GaSc₂B₂P₄N in Imm2, no. 44; PET-MAD-S 1.6 (machine-learned potential); G_Hill 51.31 GPa; Young's modulus E in the Hill approximation 128.7 GPa; polycrystalline Poisson's ratio ν (Hill average) 0.254; vL (polycrystal) 6.928 km s⁻¹; S-wave velocity of the polycrystalline material 3.980 km s⁻¹; Debye temperature derived from elastic moduli 518.4 K